DFT results

PET-OMAD-S (machine-learned potential) predicts that TiSe2 (space group P42/mnm) has a volume of the conventional unit cell of 130.7 Å³ and a number of formula units Z of 2. PET-OMat-S (machine-learned potential) predicts that FeNiF₄ (space group Cmmm) has a unit cell volume (Z = 2) of 145.9 Å³. r2SCAN gives Sr3Ga3N5 (space group C2/c) a unit cell volume (Z = 8) of 1375 Å³. PBEsol gives ZrSnS₄ (space group Imma) a unit cell volume of 554.3 Å³ and a number of formula units Z of 4. r2SCAN predicts that LaY(BO₃)₂ (space group Pmn2₁) has a unit cell volume of 231.0 Å³ and a number of formula units Z of 2. B3LYP predicts that inverse spinel ferrous orthotitanate (space group Imma) has a unit-cell volume (28 atoms) of 317.5 Å³. r2SCAN predicts that CuSO4·5H2O (space group P-1) has a unit-cell volume of 357.0 Å³ and a number of atoms in the cell of 42. PBEsol gives AlAg (space group P4/mmm) a cell volume (2 atoms) of 32.37 Å³ and a volume per atom of 16.19 Å³. LDA predicts that YAl₅N₆ (space group P3̄m1) has a cell volume V of 108.1 Å³ and a number of atoms in the cell of 12. SevenNet-0 (machine-learned potential) predicts that Lu₃IrCo₂ (space group P3̄m1) has a unit-cell volume (12 atoms) of 216.7 Å³ and a volume per atom of 18.06 Å³. revPBE predicts that zinc-blende GaP (space group F-43m) has a unit cell volume (Z = 4) of 173.5 Å³. SevenNet-0 (machine-learned potential) predicts that InGaAsSb (space group Pm) has a unit-cell volume of 238.8 Å³, a number of formula units Z of 2 and a volume per atom of 29.86 Å³. r2SCAN gives Ga₁₀Si₂O₁₉ (space group Cmc2₁) a volume of the unit cell (Z = 4) of 1463 Å³. PET-OMat-S (machine-learned potential) gives BaSnO₃ (barium metastannate) (space group P6₃/mmc) a unit cell volume (Z = 2) of 170.8 Å³ and a volume per atom of 17.08 Å³. r2SCAN gives Hf₉Ti₃Os₈Pd₈ (space group C2/m) a cell volume of 919.5 Å³, a number of formula units Z of 2 and a volume per atom of 16.42 Å³. PBEsol gives Cu₂CdGeSeTe₃ (space group Cm) a cell volume V of 424.5 Å³ and a number of atoms in the cell of 16.